Simulation summary

PBE+D3(BJ) gives K6PAs (P-6m2) a volume of the unit cell of 280.2 Å³ and a number of atoms in the cell of 8.
PBEsol gives G-phase Al₁₂Mn a volume of the unit cell of 409.0 Å³ and a number of formula units Z of 2.
r2SCAN+D3(BJ)-ATM predicts that GaAl₅N₅As (P1, #1) has a volume of the unit cell of 144.8 Å³, a number of formula units Z of 1 and a volume per atom of 12.07 Å³.
r²SCAN predicts that CoFe₂ (I4/mmm, #139) has a volume of the unit cell of 68.94 Å³ and a number of atoms in the cell of 6.